First-principles data

crystal & symmetry & functional & result \\
\hline
rhombohedral perovskite KNbO3 & - & HSE06 hybrid DFT & conventional cell volume (hexagonal axes, 15 atoms) 194.5 Å³; volume per atom 12.97 Å³ \\
Cd2AgSn2 & #141 & SevenNet-0 (machine-learned potential) & conventional cell volume 513.0 Å³; number of atoms in the cell 20 \\
TaSi2C2Sn & #156 & PET-OMat-S (machine-learned potential) & conventional cell volume 86.56 Å³; number of formula units Z 1; volume per atom 14.43 Å³ \\
V2Fe6Co & I4/mmm & r2SCAN meta-GGA & conventional cell volume 215.6 Å³; number of formula units Z 2 \\